r2SCAN+D3(BJ) predicts that CuMg (Pm-3m, no. 221) has a volume of the conventional unit cell of 29.62 Å³ and a number of atoms in the cell of 2.

PBE gives SnGe (P6_3/mmc, no. 194) a volume of the conventional unit cell of 100.6 Å³ and a number of formula units Z of 2.

PBE gives SrV2O4 (C2/m, no. 12) a volume of the conventional unit cell of 178.4 Å³ and a number of atoms in the cell of 14.

BEEF-vdW predicts that NiAl2S4 (C2/m, no. 12) has a volume of the conventional unit cell (Z = 2) of 285.0 Å³ and a volume per atom of 20.35 Å³.

HISS gives GeSn3Te3Se (Amm2, no. 38) a volume of the conventional unit cell of 486.8 Å³, a number of formula units Z of 2 and a volume per atom of 30.43 Å³.

LDA gives Mn4NiIr3 (I4/mmm, no. 139) a volume of the conventional unit cell (Z = 2) of 202.0 Å³.

PET-OMat-S (machine-learned potential) gives PtCoNi2Ge4 (Pm, no. 6) a volume of the conventional unit cell of 115.0 Å³ and a number of atoms in the cell of 8.

SG4 gives Ta6GaSi (Pm-3, no. 200) a volume of the conventional unit cell of 133.4 Å³ and a number of formula units Z of 1.

r2SCAN gives ZrNiAu (I4mm, no. 107) a volume of the conventional unit cell (6 atoms) of 99.30 Å³.

r2SCAN+D3(BJ) predicts that BaSeS (Cmcm, no. 63) has a volume of the conventional unit cell (12 atoms) of 362.2 Å³ and a volume per atom of 30.19 Å³.

r2SCAN predicts that Y4RhSe3 (I-43m, no. 217) has a volume of the conventional unit cell of 1557 Å³ and a number of atoms in the cell of 64.

LDA gives TiCoPtZn (F-43m) (remark: not the ground state) a volume of the conventional unit cell (16 atoms) of 206.4 Å³.